## ErPtBi in F-43m, -2% biaxial strain in the (001) plane
HSE06 results
DOS near E_F (about ±0.2 eV): 0.024 states/eV per atom
spin polarization near E_F: -9.49 %
largest atomic spin magnetic moment: 3.020 Bohr magnetons

## Ba1 Ge1 Mg4 Si2 in P4/mmm
r2SCAN results
stiffness matrix element C11: 118 GPa
stiffness matrix element C12: 21.7 GPa
stiffness matrix element C13: 25.8 GPa
stiffness matrix element C33: 108 GPa
stiffness matrix element C44: 50.1 GPa
stiffness matrix element C66: 45.2 GPa